Compound  Theory  Remark  Result
MoP(10-10) (P-6m2) deposited on SnO2(100) (P42/mnm)  r²SCAN+rVV10 with HSE06 band edges  this method failed a lab check: a barrier's change between two metals on one substrate  Schottky barrier Φn -0.04 eV; Schottky barrier Φp 2.89 eV
amorphous Ta0.7Y0.3O2.2 on 4H-SiC  r²SCAN with hybrid band edges  a learned potential made the glass; this method failed a lab check: barrier for electrons  conduction-band offset ΔEc (barrier for electrons) 0.321 eV
AlGaN2(000-1)/Zr2Ga interface  r²SCAN with HSE06 band edges  this method failed its lab check  Schottky barrier Φn 1.78 eV; Schottky barrier Φp 2.40 eV
HfIr3(110) (Pm-3m) deposited on Cu2GeSe3(010) (Cc)  r²SCAN+rVV10 with HSE06 band edges  this method failed a lab check: a barrier's change between two metals on one substrate  Schottky barrier Φn -0.03 eV; Schottky barrier Φp 0.51 eV
Si0.9P0.1O2.05/GaN heterojunction  r²SCAN with hybrid band edges  a learned potential made the glass; this method failed a lab check: barrier for electrons  conduction-band offset ΔEc (barrier for electrons) 4.01 eV
Pt(111)–Sc2O3(110) interface  r²SCAN+rVV10 with HSE06 band edges  -  Schottky barrier Φn 3.10 eV
TiAl(101)–baddeleyite-type ZrO2(111) interface  r²SCAN+rVV10 with HSE06 band edges  -  Schottky barrier Φn 1.08 eV
Mo(110)–LaScO3(010) interface  r²SCAN+rVV10 with HSE06 band edges  -  Schottky barrier Φn 2.09 eV
YZn(111) (Pm-3m) deposited on SrS2(001) (I4/mcm)  r²SCAN+rVV10 with HSE06 band edges  this method failed a lab check: a barrier's change between two metals on one substrate  Schottky barrier Φn 1.01 eV; Schottky barrier Φp 1.37 eV
AuSn(0001) (P63/mmc) deposited on CuAlS2(110) (I-42d)  r²SCAN+rVV10 with HSE06 band edges  this method failed a lab check: a barrier's change between two metals on one substrate  Schottky barrier Φn 1.96 eV; Schottky barrier Φp 1.18 eV
InAlP2(001)/LaZn interface  r²SCAN with HSE06 band edges  this method failed its lab check  Schottky barrier Φn 0.61 eV; Schottky barrier Φp 1.63 eV
VN on BP(001)  r²SCAN with HSE06 band edges  this method failed a lab check: a barrier's change between two contacts on one III–V crystal; this method failed a lab check: a barrier's change between two nitrides or other such compounds on Si or Ge  Schottky barrier Φn 1.26 eV; Schottky barrier Φp 0.69 eV